formula, symmetry, system, theory, remark, result
HfSnN2, #160, -, HSE06, -, calculated band-gap energy 1.30 eV
IrO(PO4), #15, 193Ir Mössbauer spectroscopy, r²SCAN, -, Ir isomer shift relative to Ir metal -0.53 mm/s
anti-CdI2-type Ti2O, P-3m1, -, PBEsol+DMFT, -, largest long-lived d-shell local moment in the paramagnetic state 0.081 Bohr magnetons; highest instantaneous on-site magnetic moment of the d electrons 1.575 Bohr magnetons; QP mass enhancement 1.221
MnV(PO4)2F2, #2, -, HSE06, -, calculated band-gap energy 2.52 eV
Sc2Co, #139, -, r²SCAN, -, stiffness matrix element C11 163 GPa; stiffness matrix element C12 31.1 GPa; stiffness matrix element C13 45.3 GPa; stiffness matrix element C33 117 GPa; stiffness matrix element C44 48.2 GPa; stiffness matrix element C66 43.2 GPa
In(101) on TiN(110) (rock salt structure), -, -, r2SCAN+rVV10, -, work of interfacial separation per unit area 1.89 J/m²; work of adhesion (capped at twice the metal surface energy) 1.03 J/m²; Young contact angle θY 0 deg; interface distance d_int 2.33 angstrom
melt-quenched amorphous Ge0.3Te0.54Se0.16, -, -, r²SCAN, a learned potential made the glass, ε(0) 19.130
Mg3NiO4, Pm-3m, "double counting: following, bands: r2scan, kelvin: 600", r2SCAN+DMFT at 600 K with no U on the anions, -, "spectral weight on magnetic ions normalised to the total at the poorer edge of the DMFT energy gap, assigned 0 if there is no gap or a broad band sets it 0.00 %"